First-principles data

Cu6ZnGe in P-6m2 / r2SCAN+rVV10 / magnetic moment: 0.00 μB/formula unit
TeS₂ (tellurium disulfide) in R-3m, rhombohedral / HSE06+D3 / net magnetic moment: 0.00 μB/formula unit
RhCo6Al in P-6m2 / PBEsol+SOC (remark: another spin order may be lower) / total magnetic moment per formula unit: 8.99 μB
Zr3MnFe8 in R3m / r²SCAN / total spin moment: 18.86 μB/formula unit
Lu3Co2Zn in P4/mmm / HISS (remark: another spin order may be lower) / net moment: 1.19 μB/formula unit
Ca₃V₂Cu₂P₄ in P-3m1, trigonal / r²SCAN / total magnetic moment per formula unit: 0.00 μB
BaMg2Si2O7 in C2/c / r²SCAN / net magnetic moment: 0.00 μB/formula unit
Na11Mn8(AsO4)As8 in P2 / r²SCAN / magnetic moment: 0.00 μB per formula unit
NaMnF₃ (sodium manganese trifluoride) in Pnma, orthorhombic / r²SCAN (remark: in its own antiferromagnetic order) / magnetic moment: 0.00 μB per formula unit
BaGdYSiTe₂ in P3m1, trigonal / r²SCAN (remark: the magnetic order is undecided) / magnetic moment: 0.00 μB/formula unit
W₅N₆ in P6₃/mcm, hexagonal / r2SCAN+rVV10 / magnetic moment: 0.00 μB per formula unit
GdPa₄N₅ in P4/nmm, tetragonal / r²SCAN / magnetic moment: 0.00 μB/formula unit
tetragonal PTO in P4mm, tetragonal / r2SCAN+U / magnetic moment per formula unit: 0.00 μB
AcMgCdAl₂ in I-4m2, tetragonal / r²SCAN / magnetic moment per formula unit: 0.00 μB
groutite (manganese oxyhydroxide) / r2SCAN+U / net magnetisation: 0.00 μB per formula unit
Ba3Mo4O13 in I4/mmm / r²SCAN / total spin moment: 0.00 μB/formula unit